We ran r2SCAN meta-GGA on a sheet of MnTeMoO6 and found that its maximum local spin moment is 4.351 μB.

When Cu2MnGeS2Te2 (Fmm2) is calculated with r2SCAN meta-GGA, the maximum local spin moment is 4.322 μB.

We ran HSE06 hybrid DFT on Co substituting for Cu in Cu2ZnGaTe4 (I-42m) (1 in 8) and found that its maximum local spin moment is 2.513 μB.

We ran r2SCAN meta-GGA on AgHoTe2 (P-42_1m) and found that its maximum local spin moment is 3.865 μB.

When Zr3VSe5Te3 (P3m1) is calculated with HSE03, the maximum local spin moment is 1.921 μB.

We ran DFT-LDA on MnGeCl4 (C2/m) and found that its maximum local spin moment is 4.308 μB and its mh* (harmonic average over directions) is 1.186 m0.

We ran HSE06 hybrid DFT on Co3BiO8 (R-3m) (at 20 GPa) and found that its maximum local spin moment is 0.513 μB.

We ran DFT-LDA on a Br-on-S substitution (site 1 of 2) in a sheet of SnTiZrS6 (1 in 24) and found that its maximum local spin moment is 0.143 μB.

When the (110) surface plane of Al5Cu3NiCo (P4mm) (6.2 Å film) is calculated with DFT-LDA, the maximum local spin moment is 0.000 μB.

When C4H12I2CuN20 (P4nc) is calculated with HISS, the maximum local spin moment is 0.773 μB.

We ran PBEsol+SOC on ZnCoBa2O2S2 (P3m1) (+3.6% biaxial strain in the (0001) plane) and found that its maximum local spin moment is 2.351 μB and its largest magnitude of the atomic orbital moment μL is 0.185 μB.

When VMgI4 (R-3m) (+1.2% uniaxial strain along [11-20]) is calculated with r2SCAN+D3(BJ), the maximum local spin moment is 2.824 μB, the E_strain is 0.742 meV atom⁻¹ and the uniaxial stress (tension positive) is 0.590 GPa.

When FeNaO6Cl (P312) is calculated with LDA+U, the maximum local spin moment is 1.935 μB.

We ran r2SCAN meta-GGA on Ga2FeTe4 (P-42m) (-3.6% uniaxial strain along [001], other dimensions held) (remark: not the ground state) and found that its maximum local spin moment is 3.378 μB.

When HfCrN2 (I4_1/amd) is calculated with HSEsol, the maximum local spin moment is 2.795 μB.

When RhKF6 (R-3) (-2% biaxial strain in the (10-10) plane) is calculated with HSE06 hybrid DFT, the maximum local spin moment is 1.356 μB.